First-principles data

compound	symmetry	functional	result
WC-type tungsten mononitride	-	r²SCAN	unit cell volume 20.36 Å³; number of formula units Z 1
La4MoSbSe2	P2/m	GGA-PBEsol	volume of the conventional unit cell (Z = 1) 235.5 Å³